Calculated properties

vacancy-ordered double perovskite rubidium hexabromotitanate(IV), p-type carriers by HSE06 with spin–orbit coupling -> maximum power factor per unit relaxation time (PF/τ) at 300 K 20 ×10¹⁰ W/(m K² s), maximum power factor per unit relaxation time (PF/τ) at 600 K 47 ×10¹⁰ W/(m K² s), maximum power factor per unit relaxation time (PF/τ) at 900 K 63 ×10¹⁰ W/(m K² s)
TaTlSi3O9 [#188] by r²SCAN -> principal EFG component Vzz at the Tl site 7.15 ×10²¹ V/m², (Vxx − Vyy)/Vzz at the Tl site 0.00, principal EFG component Vzz at the Ta site -6.17 ×10²¹ V/m², (Vxx − Vyy)/Vzz at the Ta site 0.00, absolute value of the nuclear quadrupole coupling constant of tantalum 473 MHz, maximum tantalum nuclear quadrupole resonance (NQR) frequency 101 MHz
SnHgAs2 [#122] by PBEsol -> volume per atom 28.1 A^3/atom
In8Te12S3 [#15] by r2SCAN+rVV10 -> volume per atom 32.3 A^3/atom